Computed values

Crystal & Symmetry & System & Theory & Remark & Formation energy for E_F in the middle of the band gap [eV] \\
\hline
Cu2CdGeSe4 & Pmn21 & F on Se's site, site 4b at 0.23 0.85 0.86, in the growth that favours it most & r2SCAN with HSE06 band edges & - & 1.30 \\
HfS3Sn & Pnma, orthorhombic & sulfur interstitial, in the growth that favours it most & r2SCAN+rVV10 with HSE06 band edges & further charges may be stable & 1.89 \\